First-principles data

rev-vdW-DF2 gives Ta<sub>2</sub>GaSe<sub>2</sub> (space group R-3m) an average DOS within approximately ±0.2 eV of the Fermi level of 0.448 states/eV per atom.
DFT (r2SCAN) gives HfTaCo<sub>2</sub>SnBi (space group P-4m2) a formation enthalpy of -0.26 eV/atom.
r2SCAN shifted to the HSE06 gap gives rhombohedral LaOF (space group R-3m) a n<sub>⊥c</sub> (λ = 589 nm) of 1.85 and a refractive index for 589 nm light polarised parallel to the c-axis of 1.82.
HSE06 + spin-orbit coupling predicts that hole carriers in Y<sub>2</sub>Cl<sub>3</sub> (space group C2/m) (remark: The holes are so heavy that they may hop rather than move in bands, which the calculation assumes) has a Seebeck coefficient S at T = 600 K and doping concentration 1e+18 cm⁻³ of 781 μV/K, a Seebeck coefficient S at T = 600 K and doping concentration 1e+19 cm⁻³ of 582 μV/K, a Seebeck coefficient S at T = 600 K and doping concentration 1e+20 cm⁻³ of 384 μV/K and a Seebeck coefficient S at T = 600 K and doping concentration 1e+21 cm⁻³ of 182 μV/K.
DFT (r2SCAN) gives Cu 2p in YCuO<sub>3</sub> (space group Pbcm) (reference: copper, in space group 225) an initial-state CLS of 0.71 eV.
DFT (r2SCAN) gives Cs3Mo2O7Br (space group P63/mmc) a formation enthalpy of -2.23 eV/atom.
DFT (r2SCAN) predicts that Li<sub>6</sub>Ir<sub>2</sub>Ga (space group R-3m) has an occupation n_5d per Ir atom of 8.4, an Ir 5d-band center vs. E<sub>F</sub> (occupied states) of -2.11 eV, an occupation n_4s per Ga atom of 1.4, a Ga 4s-band center vs. E<sub>F</sub> (occupied states) of -6.44 eV, an occupation n_4p per Ga atom of 2.7 and a Ga 4p-band center vs. E<sub>F</sub> (occupied states) of -2.48 eV.
DFT (PBEsol) gives Co<sub>9</sub>ZnGa<sub>2</sub> (space group P4/mmm) ((001)-plane biaxial strain: -4.5%, cell clamped out of plane) (remark: doubtful) an E<sub>strain</sub> of 70.07 meV per atom.
r2SCAN+rVV10 gives SrNbP (space group P4/nmm) a ħω_p (intraband, unscreened) of 2.51 eV, a lowest unscreened intraband plasma energy over electric-field directions of 0.94 eV, an energy of the lowest plasmon mode of 14.92 eV, a fraction of incident sunlight absorbed by an opaque specimen of 57 %, a daylight transmittance of a 10 nm film of 37 % and a width of the hyperbolic region of 0.23 eV.
hybrid DFT (HSE06) gives a substitutional Mo impurity at the Y site (MoY) in glassy Y<sub>2</sub>O<sub>3</sub> (remark: this method missed its lab check; a learned potential made the glass) a σ of the vertical level E − E<sub>V</sub> over sites, q = -1 → 0 of 0.56 eV.
BLYP gives Al<sub>8</sub>SiCN<sub>4</sub>S<sub>2</sub> (space group Amm2) an average DOS within approximately ±0.4 eV of the Fermi level of 0.115 states/eV per atom.
DFT (r2SCAN) predicts that TaZn<sub>2</sub>Al (space group P4/mmm) has a mass per unit volume of 9.44 g/cm³, an energy relative to competing phases of 43 meV per atom, an atomization energy per atom of 3.82 eV/atom and a N(E<sub>F</sub>) of 0.20 per eV per atom.
DFT (r2SCAN) predicts that AgZn<sub>2</sub>GaAl (space group P2<sub>1</sub>/m) has a L* value of 88, an a* (CIELAB colour) of 0.00, a CIE 1976 b* coordinate of 0.00 and a chroma C* of 0.00.
DFT (r2SCAN) predicts that SrCuGe (space group P6<sub>3</sub>/mmc) (-0.8% biaxial strain parallel to (11-20)) has an ε<sub>⊥</sub> (normal to the (11-20) plane) of 0.635 %.
DFT (r2SCAN) predicts that NaSr2DyF8 (space group I-4m2) has a formation enthalpy of -4.12 eV/atom.
DFT (r2SCAN) gives Ba2SrGa2O6 (space group C2/m) a lowest Γ-point phonon frequency excluding acoustic modes (imaginary reported as negative) of -42.12 cm⁻¹.
GW (G0W0 from r2SCAN) gives CaV<sub>2</sub>O<sub>5</sub> (space group Pmmn) a calculated smallest valence-to-conduction band separation at the same k-point of 2.66 eV, a bandgap calculated with spin–orbit coupling (SOC) of 2.66 eV, a quasi-particle pole strength at the valence band top of 0.69 and a quasiparticle residue at the bottom of the conduction band of 0.70.
r2SCAN + spin-orbit coupling gives MgGa2Se4 (space group R-3m) a valence-band spin splitting Δ<sub>v</sub> of 0.00 meV, an α (VB spin splitting) of 0.00 eV Å, a spin splitting of the conduction band of 0.00 meV and a k-linear conduction-band spin-splitting coefficient of 0.00 eV Å.
DFT (r2SCAN) predicts that HfTa<sub>3</sub>Nb (space group Cmcm) (remark: metallic, and in good metals electrons carry most of the heat) has a Pugh ratio (K/G) of 3.67, a speed of sound (longitudinal) of 4.02 km s⁻¹, a speed of sound (transverse waves) of 1.80 km s⁻¹, a mean sound velocity v<sub>m</sub> of 2.03 km s⁻¹, a Debye characteristic temperature of 227 K and a minimum lattice thermal conductivity of 0.60 W/(m K).
r2SCAN+rVV10 gives C<sub>15</sub>H<sub>18</sub>N<sub>4</sub>O<sub>3</sub> (space group P2<sub>1</sub>) an electron DOS mass m<sub>de</sub> of 18 m_0, an effective density of states in the conduction band at 300 K of 1.9e+21 per cm³, a ΔE to next CB of 0.00 eV, a hole mass of 9.7 m_0, a density of states effective mass of holes of 6.5 m_0 and an effective valence band density of states (300 K) of 4.2e+20 per cm³.
r2SCAN-L predicts that TiFe<sub>3</sub>Cd<sub>2</sub> (space group P4/mmm) (lattice fixed to that of TiFe<sub>3</sub>Al<sub>2</sub>) has an average DOS within approximately ±0.2 eV of the Fermi level of 0.598 states/eV per atom, a spin polarisation of the electronic states near the Fermi level of -39.18 % and a highest spin magnetic moment among all atomic sites of 2.254 μB.
HISS predicts that Cr<sub>2</sub>Au<sub>5</sub>Si (space group Pbam) (remark: not the ground state) has a magnetic moment per atom of 1.04 μB/atom.
r2SCAN+rVV10 predicts that Na<sub>3</sub>RaAs<sub>2</sub> (space group Immm) has an effective mass of electrons along the crystallographic c axis of 0.23 m_0, an electron effective mass along a of 0.33 m_0 and an electron effective mass m<sub>e</sub>* along the b direction of 1.0 m_0.
r2SCAN+U gives the (110) surface of Co2IrO6 (space group P42/mnm) (ending in O (out of 3 O) over 2 O (out of 3 O) and Co4Ir2O6, from the bulk band edges) a conduction band minimum below the vacuum level of 6.56 eV.